Calculated properties

Task: estimate the r²SCAN result for Mg2Y2Ge3 (space group C2/m, #12).
Answer: energy above hull 63 meV/atom, cohesive energy 3.98 eV/atom, states at Fermi level 0.36 per eV per atom, unenhanced Sommerfeld coefficient 5.95 mJ/(mol K²) and density 4.59 g/cm³

Task: estimate the r²SCAN result for Nb3Co8Zn (space group R3m).
Answer: energy above hull 53 meV/atom, cohesive energy 4.93 eV/atom, states at Fermi level 1.13 per eV per atom, unenhanced Sommerfeld coefficient 31.9 mJ/(mol K²) and density 8.89 g/cm³

Task: estimate the r2SCAN+rVV10 result for Pd5RhBa12 (space group C2/m, #12).
Answer: energy above hull 6 meV/atom, cohesive energy 3.42 eV/atom, states at Fermi level 0.34 per eV per atom, unenhanced Sommerfeld coefficient 14.2 mJ/(mol K²) and density 4.75 g/cm³

Q: What does r²SCAN give for Zn4Zr3Mg (space group I4/mmm, #139)?
A: The energy above hull is 12 meV/atom, the cohesive energy is 3.37 eV/atom, the states at Fermi level is 0.34 per eV per atom, the unenhanced Sommerfeld coefficient is 6.48 mJ/(mol K²) and the density is 6.49 g/cm³.